Formula & Symmetry & Method & Remark & Result \\
\hline
Mn$_9$O$_{10}$ & C2/m, no. 12 & r2SCAN+U & - & cell volume V (Z = 2) 423.3 Å³ \\
Li5GaSe4 & P-42m & HSEsol & - & volume of the unit cell (Z = 1) 211.7 Å³ \\
defect chalcopyrite CdIn2Se4 & I-4 & r2SCAN+rVV10 & - & cell volume (Z = 2) 400.0 Å³; volume per atom 28.57 Å³ \\
cubic Laves phase HfV$_2$ & - & MS2 & - & conventional cell volume 383.8 Å³; number of formula units Z 8; volume per atom 15.99 Å³ \\
TiAuAl & F$\bar{4}$3m, no. 216 & EAM (force field) & - & cell volume V 249.0 Å³; number of formula units Z 4 \\
Na2Mn(SO4)2 & C2/c & r2SCAN+U & - & cell volume (52 atoms) 634.4 Å³ \\
MoNb2CN2 & P-6m2 & DFT-LDA & - & cell volume V (6 atoms) 62.78 Å³ \\
Mo3Al5 & P4/mmm & DFT (PBEsol) & - & unit cell volume (8 atoms) 119.6 Å³ \\
NdAlO$_3$ & Imma, no. 74 & r2SCAN meta-GGA & - & unit cell volume (20 atoms) 212.2 Å³; volume per atom 10.61 Å³ \\
Ba2FeNbO6 & P4/mmm & DFT (PBEsol) & not the ground state & unit cell volume (Z = 1) 130.3 Å³; volume per atom 13.03 Å³ \\
cubic Na$_2$WO$_4$ & - & vdW-DF-cx & - & volume of the conventional unit cell (Z = 8) 770.0 Å³ \\
GaAl$_6$Sb$_4$As$_3$ & R3m, no. 160 & r2SCAN meta-GGA & - & cell volume V (hexagonal axes) 1114 Å³; number of atoms in the cell 42; volume per atom 26.51 Å³ \\
Ba$_4$AsO$_6$ & R$\bar{3}$c, no. 167 & DFT (PBEsol) & - & unit cell volume (hexagonal axes, 66 atoms) 1139 Å³ \\
Ba6Zn2HgIn3 & Immm & HSE06 hybrid DFT & - & unit-cell volume 902.8 Å³; number of formula units Z 2 \\
CuSiO$_3$ & Pmn2$_1$, no. 31 & r2SCAN meta-GGA & doubtful: it relaxed to a cell whose proportions differ from the given one's by over 8% & conventional cell volume (Z = 2) 123.0 Å³ \\
AuCrO$_2$ & C2/m, no. 12 & DFT (PBEsol) & - & cell volume V (8 atoms) 92.67 Å³ \\